Compound  Space group  Case  Functional  Remark  Result
monoclinic NbS4  C2/c  Br_S, 8f site at (0.01, 0.15, 0.02), most favorable growth conditions for the defect  r²SCAN+rVV10 with HSE06 band edges  further charges may be stable  defect formation energy with E_F halfway between the VBM and CBM 1.14 eV
hexagonal ScRh3B2  P6/mmm  under +3% shear between [0001] and [1-100]  DFT (r2SCAN)  without LO-TO splitting  ω_max(Γ) 648 cm⁻¹
rhombohedral Cs2NaPt3IrTe6  R-3m  -  hybrid DFT (HSE06)  -  calculated direct band gap 1.63 eV
orthorhombic Ta3Ru2Pt  Pmma  -  DFT (r2SCAN)  -  average QTAIM charge of Ta 1.24 e; average QTAIM charge of Ru -1.11 e; average QTAIM charge of Pt -1.50 e